Zn2LiNaAg2Se4 (space group C222)
functional: PBEsol
cell volume V: 576.1 Å³
number of formula units Z: 2

MnFr2I6 (space group Fm-3m)
functional: HISS
volume of the unit cell: 1624 Å³
number of formula units Z: 4

PtNiTe10 (space group C2/m)
functional: r2SCAN
cell volume V (Z = 2): 708.6 Å³

FeB-type zirconium monogermanide
functional: PET-OMAD-S (machine-learned potential)
unit-cell volume (8 atoms): 146.6 Å³

La2S2HF (space group P-6m2)
functional: PBEsol
volume of the conventional unit cell (Z = 1): 109.1 Å³

Al3CuNiPt (space group P4mm)
functional: AM05
conventional cell volume (6 atoms): 78.09 Å³

Ni6FeMn (space group P4/mmm)
functional: MACE-MPA-0 (machine-learned potential)
volume of the conventional unit cell (Z = 1): 90.41 Å³
volume per atom: 11.30 Å³

W2GeSn3 (space group Cm)
functional: PBEsol
cell volume V: 218.1 Å³
number of formula units Z: 2

GaPdHfLi (space group F-43m)
functional: r2SCAN
volume of the conventional unit cell (Z = 4): 244.4 Å³
volume per atom: 15.27 Å³

MgZr3 (space group I4/mmm)
functional: LDA
volume of the conventional unit cell: 168.5 Å³
number of atoms in the cell: 8

BiSnSbTe4 (space group R3m)
functional: rev-vdW-DF2
cell volume (hexagonal axes, Z = 3): 700.9 Å³

MnBaO2Cl (space group Cmcm)
functional: r2SCAN+U
volume of the unit cell (20 atoms): 413.8 Å³

ZrCs2IBr5 (space group I4mm)
functional: r2SCAN+rVV10
conventional cell volume (18 atoms): 657.7 Å³

potassium triniobate (space group Cmcm)
functional: PBE+D3
volume of the conventional unit cell (Z = 4): 728.2 Å³
volume per atom: 15.17 Å³

SnSr4BaS6 (space group C2/m)
functional: HSE06
volume of the conventional unit cell (Z = 2): 672.8 Å³

indium nitride
functional: PBE
volume of the conventional unit cell (4 atoms): 64.37 Å³
volume per atom: 16.09 Å³